Computed values

* Mn2NH (R-3m): HSEsol calculated band gap 0.00 eV